| formula | space group | theory | net magnetic moment [μB per atom] |
|---|---|---|---|
| MoCo2Ru intermetallic | Pmm2 | r2SCAN | 0.0 |